Simulation summary

Yb$_{5}$Mn$_{2}$O$_{12}$ [C2/m] | r2SCAN+U | unit cell volume 454.9 Å³ | number of formula units Z 2
zinc-blende SnGe | PBE | unit cell volume 240.0 Å³ | number of formula units Z 4